Simulation summary

DFT-r2SCAN run on HfN on Si (110) finished: interfacial energy = 1.31 J/m^2
DFT-r2SCAN run on 4H-silicon carbide, defect pair of antisite silicon on the carbon sublattice and a native carbon interstitial finished: metastable donor level (+/0) above E_v = 1.50 eV
DFT-r2SCAN run on Li2 Np1 Pu1 S4 (P2/m, #10) finished: ⟨V_Bader⟩(Li) = 4.1 Å³, ⟨V_Bader⟩(Np) = 20.4 Å³, ⟨V_Bader⟩(Pu) = 20.2 Å³, ⟨V_Bader⟩(S) = 31.0 Å³
r²SCAN+U run on Mg3 Mn2 O8 (Cmce, #64), at 600 K finished: κ_L along a = 4.5 W/mK, phonon thermal conductivity along b = 4.0 W/mK, LTC along the c-axis = 4.9 W/mK
DFT-r2SCAN run on C14 MgIr₂ finished: resistivity ρ_a at T = 300 K = 35 uOhm cm, electrical resistivity along the c axis at 300 K = 41 uOhm cm
DFT-r2SCAN run on MgIn3 (Pm-3m), neutral In vacancy, In-rich finished: E_f = 0.37 eV
DFT-r2SCAN run on Ca3 Ga9 Ge2 (Immm, #71) finished: average net Bader charge per Ca atom = 1.37 e, average net Bader charge per Ga atom = -0.33 e, average net Bader charge per Ge atom = -0.56 e
DFT-r2SCAN run on ordered Mg₀.₅Cd₀.₅S (I4̄2d, #122) finished: n-type DOS effective mass = 0.25 m0, 300 K effective density of conduction-band states N_C = 3.1e+18 cm^-3, E_CB2 − E_CB1 = 1.33 eV, m_h = 1.3 m0, m_dh* = 2.4 m0, valence-band effective DOS at 300 K = 9.4e+19 cm^-3